First-principles data

## Ca3Pd8Ag [R3m]
DFT (r2SCAN) results
worst-axis resistivity scaling figure of merit ρ_0 × λ: 19.0 ×10⁻¹⁶ Ω m²

## Sr2MgPt4Al3 [P-4m2]
DFT (r2SCAN) results
worst-axis resistivity scaling figure of merit ρ_0 × λ: 23.3 ×10⁻¹⁶ Ω m²

## Sc2AuZn16 [R3m]
DFT (r2SCAN) results
worst-axis resistivity scaling figure of merit ρ_0 × λ: 22.9 ×10⁻¹⁶ Ω m²

## La2Rh3PdGa4 [P-4m2]
DFT (r2SCAN) results
worst-axis resistivity scaling figure of merit ρ_0 × λ: 30.0 ×10⁻¹⁶ Ω m²

## Mg2Rh2Ge [P4/mbm]
DFT (r2SCAN) results
worst-axis resistivity scaling figure of merit ρ_0 × λ: 18.9 ×10⁻¹⁶ Ω m²

## CuAgIn2 [Imm2]
DFT (r2SCAN) results
worst-axis resistivity scaling figure of merit ρ_0 × λ: 12.2 ×10⁻¹⁶ Ω m²

## Ba3Au3Zn [C2/m]
DFT (r2SCAN) results
worst-axis resistivity scaling figure of merit ρ_0 × λ: 38.3 ×10⁻¹⁶ Ω m²

## Mo2Rh6Pt [Fmmm]
DFT (r2SCAN) results
worst-axis resistivity scaling figure of merit ρ_0 × λ: 12.4 ×10⁻¹⁶ Ω m²

## Ca3La2Ag4 [P-3m1]
DFT (r2SCAN) results
worst-axis resistivity scaling figure of merit ρ_0 × λ: 24.8 ×10⁻¹⁶ Ω m²
current spin polarization: -16 %

## MgMn4Pd5 [Pmmm]
DFT (r2SCAN) results
worst-axis resistivity scaling figure of merit ρ_0 × λ: 41.5 ×10⁻¹⁶ Ω m²

## Ce3HfO7 [Cmcm]
r2SCAN+U results
worst-axis resistivity scaling figure of merit ρ_0 × λ: 367 ×10⁻¹⁶ Ω m²
current spin polarization: 100 %

## Ta4Ni3S16 [C2/m]
r2SCAN+rVV10 results
worst-axis resistivity scaling figure of merit ρ_0 × λ: 620 ×10⁻¹⁶ Ω m²

## BaCa2Ag9 [R-3m]
DFT (r2SCAN) results
worst-axis resistivity scaling figure of merit ρ_0 × λ: 25.2 ×10⁻¹⁶ Ω m²

## PdPt4Au4 [I4/mmm]
DFT (r2SCAN) results
worst-axis resistivity scaling figure of merit ρ_0 × λ: 8.86 ×10⁻¹⁶ Ω m²

## Sr2AgAu [Pmc21]
DFT (r2SCAN) results
worst-axis resistivity scaling figure of merit ρ_0 × λ: 31.1 ×10⁻¹⁶ Ω m²

## MnAl2Si [P63/mmc]
DFT (r2SCAN) results
worst-axis resistivity scaling figure of merit ρ_0 × λ: 48.7 ×10⁻¹⁶ Ω m²